Calculated properties

orthorhombic La6Mg5Al in Cmmm by r²SCAN → colour CIELAB (L*) 81, colour CIELAB (a*) 3, colour CIELAB (b*) 1, colour CIELAB (C*) 3
orthorhombic La5Au2N2 in Ima2 by r²SCAN+rVV10 → nearest neighbours (La–N) 2.33 Å, nearest neighbours (La–Au) 3.05 Å
VCrRhIr in Pmmm by r²SCAN + SOC → orbital moments (spins along a, Cr) 0.011 μB
monoclinic KTlPbO2 in C2/m by r²SCAN+rVV10 → formation energy -1.2 eV per atom
rhombohedral Ca2Ti7O16 in R-3 by HSE → calculated band gap 4.2 eV
C18H4F4N4Te4 in P-1 by r²SCAN+D3(BJ) → formation energy 0.0 eV per atom
tetragonal La2Ni3ZnP4 in P-4m2 by r²SCAN → mean interband ε2 from 800 to 2500 nm 27
monoclinic Sn2MgO3 in P2_1/m by r²SCAN+rVV10 → formation energy -1.8 eV per atom
tetragonal Hf3Cu in P4/mmm by r²SCAN+rVV10 → density of states within about 0.2 eV of the Fermi level 0.785 states/eV per atom, mean Fermi velocity 2.798 10⁵ m/s
AgCu7 in Fm-3m by HSE03+SOC → density of states within about 0.2 eV of the Fermi level 0.255 states/eV per atom
CaCuP2O7 in P21/c by PBE+D3 → electronic permittivity 3.59
RuSbTe in Pmn21 by r²SCAN → states at the Fermi level per eV per atom of its element (Ru 4d) 0.82, states at the Fermi level per eV per atom of its element (Sb 5s) 0.020, states at the Fermi level per eV per atom of its element (Sb 5p) 0.27, states at the Fermi level per eV per atom of its element (Te 5s) 0.017, states at the Fermi level per eV per atom of its element (Te 5p) 0.24
orthorhombic CsOsTaO6 in Imma by r²SCAN → plasma frequency 1.01 eV, rms Fermi velocity 0.99 ×10⁵ m/s, resistivity times mean free path 68.6 ×10⁻¹⁶ Ω m², lowest plasma frequency 0.45 eV, highest plasma frequency 1.54 eV, resistivity times mean free path along best axis 41.2 ×10⁻¹⁶ Ω m²
orthorhombic La2Pd3ZnGe4 in C222, Sn_Ge (site 2 of 3), 1 in every 12 substituted by PET-OMat-S (machine-learned potential) → substitution energy 0.2 eV
monoclinic SbPO4 in P2_1/m by r²SCAN+rVV10 → elastic constant (C11) 76.5 GPa, elastic constant (C12) 29.0 GPa, elastic constant (C13) 13.9 GPa, elastic constant (C22) 214 GPa, elastic constant (C23) 14.6 GPa, elastic constant (C33) 65.2 GPa
cubic LiCo2S4 in Fd-3m by r²SCAN → shear modulus 11 GPa, Young's modulus 32 GPa